crystal	space group	functional	result
Sc3GaAlN5	I4mm	r2SCAN	unit cell volume (20 atoms) 211.3 Å³
Sc2Al3Ge2	C2/m	r2SCAN	unit cell volume (Z = 2) 246.5 Å³
LaAu2AgGa2	P-3m1	MACE-MPA-0 (machine-learned potential)	unit cell volume 125.4 Å³; number of formula units Z 1; volume per atom 20.90 Å³
Pa4U	C2/m	r2SCAN	unit cell volume (Z = 2) 239.4 Å³
InGa2P2As	P3m1	rev-vdW-DF2	cell volume (6 atoms) 141.8 Å³
AgAu2TeSe3Cl	Cm	PBEsol	volume of the unit cell (16 atoms) 407.2 Å³
CsZr18Se4S12	Cmm2	r2SCAN	volume of the unit cell 1449 Å³; number of formula units Z 2
Pd4Cu4Ag	P-1	r2SCAN	conventional cell volume 123.8 Å³; number of atoms in the cell 9
Fe3Rh2	R-3m	r2SCAN	cell volume V (hexagonal axes) 196.2 Å³; number of formula units Z 3
Ta5Cr	C2/m	HSE06	unit cell volume (12 atoms) 204.9 Å³; volume per atom 17.07 Å³
VRhBi	F-43m	r2SCAN+rVV10	volume of the unit cell (12 atoms) 237.0 Å³; volume per atom 19.75 Å³
Ba4AsCl5	Immm	r2SCAN+rVV10	volume of the unit cell 716.6 Å³; number of formula units Z 2; volume per atom 35.83 Å³